Formula  Space group  Case  measured  Theory  Remark  Result
MgO  Fm-3m  -  bulk modulus 167 GPa (room temperature or extrapolated to static limit)  optB86b-vdW  -  bulk modulus 156 GPa
Ni3Mg2P  R-3m  (0001) slab, terminated by half a plane of P over Mg  -  DFT-r2SCAN  -  workfunction 3.4 eV
PbCsI3  Cmcm  (001) biaxial strain, ε = +0.8%  unstrained PbCsI3 (phase not stated): refractive index 2.46 (at 435 nm)  DFT-HSE06  -  E_onset (α = 10 μm⁻¹) 3.334 eV; reflectivity at 589 nm 15.43 %; real refractive index (589 nm) 2.294; k at 589 nm 0.000; real refractive index (193 nm) 1.449; k at 193 nm 0.523
In2AuSrGe  I4mm  -  -  SevenNet-l3i5 (machine-learned potential)  -  lowest optical-branch frequency at the BZ center (negative for an imaginary mode) 33.35 1/cm
ordered RuGe0.5Si0.5  Fm-3m  substitutional Co on the Ru site, 1 out of 16  -  SevenNet-0 (machine-learned potential)  -  substitutional energy 0.4 eV
ZrSe2  R-3m  temp. 300 K  -  r2SCAN+rVV10  -  lattice component of thermal conductivity (κ_l) 8.1 W m⁻¹ K⁻¹; monoisotopic lattice thermal conductivity 8.2 W m⁻¹ K⁻¹; lattice thermal conductivity including grain-boundary scattering (100 nm grains) 4.5 W m⁻¹ K⁻¹; lattice component of thermal diffusivity 5.4 mm²/s; heat capacity at constant volume (C_v) 1.50 MJ/(m³ K); C_v-weighted anharmonic phonon linewidth as % of frequency 2.3
HfNbGa6  P4/mmm  -  -  DFT-r2SCAN  -  principal EFG component V_zz at the Hf site -2.73 ×10²¹ V/m²; quadrupole asymmetry parameter for hafnium 0.00; abs(C_Q) for Hf 222 MHz; highest-frequency Hf NQR line 47.6 MHz; principal EFG component V_zz at the Nb site -6.51 ×10²¹ V/m²; quadrupole asymmetry parameter for niobium 0.00
La2Ti2SiO9  C2/m  -  -  DFT-r2SCAN  -  CBM effective mass 2.50 mₑ
body-centered cubic V  -  initial structure: BCC  C11 229 GPa (single crystal, 300 K), C12 119 GPa (single crystal, 300 K), C44 42.5 GPa (single crystal, 293 K, ultrasonic)  PET-OMAD-S (machine-learned potential)  -  elastic modulus C11 214.2 GPa; elastic modulus C12 136.2 GPa; elastic modulus C44 -5.29 GPa
LiGeNbO5  Pnma  -  -  DFT-r2SCAN  -  energy above hull (E_hull) 5 meV per atom; cohesive energy E_c 5.69 eV atom⁻¹; mass density 4.28 g/cc
Nb2TiZnO8  P2  -  -  DFT-r2SCAN  -  mass density 5.36 g/cc; ΔE vs. competing phases 15 meV per atom; cohesive energy E_c 6.28 eV atom⁻¹
RuP3O9  P-1  temp. 300 K  -  DFT-r2SCAN  -  κ_lat (a axis) 6.6 W m⁻¹ K⁻¹; lattice thermal conductivity along the b axis 5.1 W m⁻¹ K⁻¹; lattice part of the thermal conductivity along c 5.8 W m⁻¹ K⁻¹
Pd2NpNaP2  P-3m1  -  -  DFT-r2SCAN  -  plasma energy ħω_p 4.21 eV; square root of the mean-square Fermi velocity 5.92 ×10⁵ m/s; figure of merit ρ_0λ 16.7 ×10⁻¹⁶ Ω m²; minimum plasma frequency 0.27 eV; largest principal value of ω_p 5.16 eV; best-axis ρλ 11.1 ×10⁻¹⁶ Ω m²
ZnAgPO4  I-4  -  -  DFT-PBEsol  -  lowest optical-branch frequency at the BZ center (negative for an imaginary mode) 70.15 1/cm; mean clamped-ion dielectric constant 3.155; n_∞ (orientational average) 1.776; birefringence (n_e − n_o) -0.011
RhAsCl2  P3m1  -  -  r2SCAN+rVV10  -  electron effective mass m_n* (density of states) 1.0 mₑ; N_c at room temperature 2.6e+19 per cm³; energy difference between the first and second conduction bands 1.16 eV; effective hole mass 1.9 mₑ; hole DOS mass m_dh 6.6 mₑ; valence band effective density of states N_v at room temperature 4.3e+20 per cm³
ScTiAl6  Fm-3m  spin-orbit: if heavy  -  linear response in r2SCAN  -  λ_ep 0.26
InGaAs2(112) [zincblende (110)]/MgAl2O4(110)  -  -  -  r2SCAN+rVV10 with HSE06 band edges  -  valence band step from the substrate to the film 4.02 eV; conduction band step from the substrate to the film -2.69 eV
In3Sc7S12  C2/m  -  -  r2SCAN+rVV10  -  mass density 3.64 g/cc; ΔE vs. competing phases 26 meV per atom; cohesive energy E_c 5.21 eV atom⁻¹
VAuSrTe3  P21/m  -  -  r2SCAN+rVV10  -  DOS(E_F) (with SOC) 0.59 per eV per atom
CdCa2SeO6  R-3  -  -  SCAN+rVV10  -  CBM effective mass 0.48 mₑ
Nb2Zr6O17  C2  -  -  DFT-r2SCAN  -  volume per atom 11 Å^3/atom
Co5Ti4Sc  P4/mmm  -  -  DFT-r2SCAN  -  L* 76; color coordinate a* 1; b* -4; C* (CIELAB color) 4
C7H12N2O2  P-1  -  -  DFT-HSE06  -  theoretical E_gap 6.1 eV
Ca3Y3P3TeS2  Cm  -  -  DFT-PBEsol  -  polycrystalline longitudinal sound velocity 5.671 km s⁻¹; v_t (polycrystal) 3.386 km s⁻¹; θ_D from the mean sound velocity 387.9 K
Hf4GaBi2N2  P63/mmc  -  -  DFT-r2SCAN  -  ΔH_f -1.0 eV atom⁻¹
BiLi2RbI6  R-3  -  -  r2SCAN+rVV10  -  CBM effective mass 2.90 mₑ
In5Co2Nb4  P2/m  -  -  DFT-r2SCAN  -  density of states at the Fermi level 0.35 per eV per atom
In2LaNaBr6  R3  -  -  DFT-PBEsol  -  lowest optical-branch frequency at the BZ center (negative for an imaginary mode) 34.95 1/cm; mean clamped-ion dielectric constant 3.995; n_∞ (orientational average) 1.999; birefringence (n_e − n_o) -0.044
B2 AuY  -  (100) slab, terminated by half a plane of Au over Y  -  DFT-r2SCAN  -  shift of the outer Au atoms toward the vacuum, relative to the slab midplane -0.27 Å
Hg2BeTe3  Cmc21  -  -  r2SCAN + SOC  The undoped crystal's own electrons and holes change the coefficient by 10 μV/K or more up to 10¹⁸ per cm³ at 900 K, and the second set's often at heavier doping and lower temperature too. Those values hang on the gap, and on giving electrons and holes the same relaxation time. r2SCAN usually makes a gap too narrow. HSE06 gives these bands a gap of 0.93 eV  undoped conductivity σ along lattice vector c divided by scattering time τ at room temperature 6.7e-06 ×10¹⁸ per Ω m s; undoped conductivity σ along lattice vector c divided by scattering time τ at 600 K 0.0061 ×10¹⁸ per Ω m s; undoped conductivity σ along lattice vector c divided by scattering time τ at 900 K 0.069 ×10¹⁸ per Ω m s
Y7ScO12  C2/c  O 1s core level, reference: IrO2, in space group 136  -  DFT-r2SCAN  -  binding energy relative to the valence band maximum 527.45 eV; core-electron binding energy shift (ΔCEBE) -2.55 eV; initial-state core-level shift -4.22 eV; final-state part of the XPS binding energy shift 1.67 eV
AlPdRhTi  I-4m2  -  -  DFT-r2SCAN  -  plasma energy ħω_p 2.36 eV; square root of the mean-square Fermi velocity 3.15 ×10⁵ m/s; figure of merit ρ_0λ 30.1 ×10⁻¹⁶ Ω m²; minimum plasma frequency 1.87 eV; largest principal value of ω_p 3.11 eV; best-axis ρλ 18.7 ×10⁻¹⁶ Ω m²